DFT results

LDA run on B2Al2N3P in Pmm2 finished: unit cell volume (8 atoms) = 74.62 Å³, volume per atom = 9.327 Å³
r2SCAN run on TiAl2Si in P42/mmc finished: unit cell volume = 116.8 Å³, number of formula units Z = 2
HSE06 run on Hf3Cu in P4/mmm finished: unit cell volume = 79.66 Å³, number of atoms in the cell = 4
PET-OMAD-S (machine-learned potential) run on NaLiBeS2 in Ima2 finished: unit cell volume = 329.3 Å³, number of atoms in the cell = 20
r2SCAN run on GdPt2Al in Pnma finished: unit cell volume (Z = 4) = 295.5 Å³
HSE06 run on Mg2InPN4 in Pmn21 finished: unit cell volume (Z = 2) = 189.6 Å³, volume per atom = 11.85 Å³
PBEsol run on L11 NiCu finished: unit cell volume (hexagonal axes, 6 atoms) = 64.53 Å³
HSE06 run on Ba2Mg4Se5S in C2 finished: unit cell volume = 619.4 Å³, number of formula units Z = 2, volume per atom = 25.81 Å³
r2SCAN run on Na2PdH2 in I4/mmm finished: unit cell volume (10 atoms) = 141.0 Å³
r2SCAN run on B11 TiAu in P4/nmm finished: unit cell volume = 67.46 Å³, number of formula units Z = 2, volume per atom = 16.86 Å³
PET-MAD-S 1.6+D3(BJ) (machine-learned potential) run on Mg2Cd2S2TeSe in Pm finished: unit cell volume = 427.7 Å³, number of formula units Z = 2
PBEsol run on B3N2As in C222 finished: unit cell volume = 195.8 Å³, number of formula units Z = 4, volume per atom = 8.159 Å³